Formula  Symmetry  System  Method  Remark  Result  expt.
Mn2PtSe6  C2/m  calculated at 300 K  r2SCAN+rVV10  -  lattice thermal conductivity 17 W m-1 K-1; isotopically pure κ_ph 18 W m-1 K-1; κ_ph with boundary scattering for 100 nm grains 8.9 W m-1 K-1; lattice thermal diffusivity α_L 9.7 mm²/s; volumetric heat capacity at constant volume 1.77 MJ/(m³ K); anharmonic linewidth/frequency (heat-capacity-weighted, %) 0.48  -
K2LiNbO4  P21/c  -  r2SCAN  -  electron effective mass at 18° from [101] 0.59 m₀; electron effective mass along b 0.60 m₀; electron effective mass at 17° from [10−1] 0.65 m₀  -
GeSi3  Pmm2  V_Si[0] center (next to 1 Ge and 3 Si), 32 atoms per supercell  r2SCAN  -  total magnetic moment per cell 2.007 Bohr magnetons; maximum site-projected spin moment 0.215 Bohr magnetons  -
In7GaO12  C2/c  interstitial Ga, in the growth that favours it most  r2SCAN with HSE06 band edges  further charges may be stable  formation energy E_f of the defect with charge +3 for a Fermi level at the top of the valence band -4.05 eV; formation energy E_f of the defect with charge +2 for a Fermi level at the top of the valence band -1.62 eV; formation energy E_f of the defect with charge 0 for a Fermi level at the top of the valence band 3.58 eV  -
Ta3W5  R32  -  TM  -  E_f 0.04 eV per atom  -
Ca2Pt3In(01-12) surface  R-3m  -  PBEsol  -  work function Φ 3.51 eV  -
V2Pd8Al  C2/m  -  r2SCAN  -  d ln M/d ln V 1.55; bulk modulus 174 GPa  -
TaSi2 on ZnSe(110)  -  -  r2SCAN  -  interfacial energy 1.57 J/m^2  -
amorphous Sn59In33Ge8 oxide  -  -  r2SCAN with HSE06's shift  a learned potential made the glass  n(633 nm) 2.086  -
PbUZrO6  P-31c  -  r2SCAN  -  E_f -2.95 eV per atom  -
CuGa5  P21/m  -  r2SCAN  -  imaginary dielectric function ε_2 (interband only) at 0.5 eV 140; imaginary dielectric function ε_2 (interband only) at 0.75 eV 98; imaginary dielectric function ε_2 (interband only) at 1 eV 54; imaginary dielectric function ε_2 (interband only) at 1.25 eV 44; imaginary dielectric function ε_2 (interband only) at 1.5 eV 44; imaginary dielectric function ε_2 (interband only) at 2 eV 34  -
Tl2NiPu3O12  P-1  -  r2SCAN+U  -  E_f -1.98 eV per atom  -
Ta2WMo3  Cmmm  -  r2SCAN  -  maximum ρλ over the transport axes 8.96 ×10⁻¹⁶ Ω m²  -
AgPtO2  P2/m  -  HSE06  -  calculated electronic band gap 1.86 eV  -
PtSSe  P-3m1  2D slab, 4-layer slab  rev-vdW-DF2  -  cleavage energy E_cl 0.36 J/m^2  -
Ti5Si3O  P63/mcm  N_i[0] center, 36-atom cell, chemical potentials of the pure elements  PBEsol  -  ΔE_f -0.20 eV  -
Ca2BiSbO6  R3  mobile holes (h⁺)  HSE06 with spin–orbit coupling  -  peak thermoelectric power factor per relaxation time at 300 K 23 ×10¹⁰ W/(m K² s); peak thermoelectric power factor per relaxation time at 600 K 36 ×10¹⁰ W/(m K² s); peak thermoelectric power factor per relaxation time at 900 K 40 ×10¹⁰ W/(m K² s)  -
CaSnTeO6(10-10) surface  P-31c  terminated by Sn (out of SnTe) over 2 O, 2 O, Te (out of SnTe) and 2 O  r2SCAN  -  specific surface energy 1.69 J/m^2  -
LaBiSnO6  P-31c  -  r2SCAN  -  in-plane electron effective mass m*_ab 0.58 m₀; m_e* along c 0.80 m₀  -
strontium thiogallate  I422  calculated at 600 K  r2SCAN  -  lattice thermal conductivity along the a axis 0.95 W m-1 K-1; phonon thermal conductivity along b 0.95 W m-1 K-1; lattice thermal conductivity along the c axis 3.4 W m-1 K-1  -
CsCl-type CaHg  Pm-3m  -  r2SCAN  -  ρ_calc 7.57 g/cm³; energy relative to the most stable decomposition products -74 meV per atom; cohesive energy 1.88 eV per atom; total DOS at the Fermi energy 0.54 per eV per atom  -
Ba2CaO3(10-12) surface  P-3m1  -  the study of adsorption in HSE06 (starting from r2SCAN's structures)  -  E_ads(H) from HSE06 0.23 eV  -
claudetite II (arsenic trioxide)  P21/c  -  r2SCAN+rVV10 shifted to the HSE06 gap  -  zero-frequency electronic refractive index 1.92; ion-clamped dielectric constant 3.69; refractive index n (λ = 589 nm) 1.97; birefringence Δn at long wavelengths 0.113; double refraction for 589 nm light 0.128; Abbe number (ν_d) 29  refractive index 1.92 (claudetite), size of the birefringence 0.14 (claudetite, greatest minus least index)
CrW3S8  P-6m2  -  r2SCAN+rVV10  -  F_vib(50 K) 52 meV per atom; F_vib(100 K) 51 meV per atom; F_vib(200 K) 40 meV per atom; F_vib(298 K) 21 meV per atom; F_vib(600 K) -75 meV per atom; F_vib(1000 K) -261 meV per atom  -
Cr2MnSi  Immm  -  r2SCAN  -  imaginary dielectric function ε_2 (interband only) at 3 eV 26; imaginary dielectric function ε_2 (interband only) at 5 eV 11  -
KPbGaTe3  Cmcm  -  r2SCAN+rVV10  -  energy above the convex hull 39 meV per atom; cohesive energy 3.11 eV per atom; ρ_calc 5.59 g/cm³; formation energy with SOC -0.646 eV per atom  -
Hf6CoIr5  P2/m  -  r2SCAN  -  distance between the nearest hafnium and iridium atoms 2.72 Å; distance between the nearest hafnium and cobalt atoms 2.82 Å  -
NaTi2Cl6  C2/m  -  r2SCAN+U  -  N_V (300 K) 8.3e+20 cm⁻³; splitting between the top valence band and the next same-spin band 0.39 eV; energy offset to the valence-band maximum of the other spin channel 2.71 eV  -
Ca2Pt6Ge3  P-62m  -  r2SCAN  -  Drude plasma frequency 3.33 eV; rms electron group velocity at E_F 4.38 ×10⁵ m/s; ρλ 21.0 ×10⁻¹⁶ Ω m²; ħω_p,min 2.96 eV; maximum plasma energy ħω_p 3.97 eV; electrical resistivity times electron mean free path (ρ·λ) for transport along the best axis 14.9 ×10⁻¹⁶ Ω m²  -
amorphous Si64La29Ti7 oxide  -  -  r2SCAN  a learned potential made the glass  formation energy -3.169 eV per atom  -
Cu5Au2Si  I4/mmm  -  r2SCAN  -  shear modulus of elasticity 34.7 GPa; E-modulus 97.0 GPa; lateral contraction ratio ν 0.40; ρ_calc 11.7 g/cm³; bulk modulus 160 GPa; elastic anisotropy index Aᵁ 8.3  -
Ta2RuSi2  P4/mbm  -  r2SCAN  -  calculated E_g^SOC 0.00 eV  -